Calculated properties

rhombohedral NaIBr2 (space group R-3m, #166) was studied in r2SCAN meta-GGA, where its unit cell volume (hexagonal axes) equals 446.5 Å³, its number of formula units Z equals 3 and its volume per atom equals 37.21 Å³.
orthorhombic SnGe2SiO8 (space group Immm, #71) was studied in HSE06 hybrid DFT, where its unit-cell volume equals 230.2 Å³ and its number of formula units Z equals 2.
Within MACE-MPA-0 (machine-learned potential), trigonal VMoN2 (space group P-3m1, #164) is found to have a unit-cell volume (Z = 1) of 38.10 Å³.
Within DFT (PBEsol), tetragonal TaNbRu2 (space group P4/mmm, #123) is found to have a volume of the conventional unit cell of 62.27 Å³, a number of formula units Z of 1 and a volume per atom of 15.57 Å³.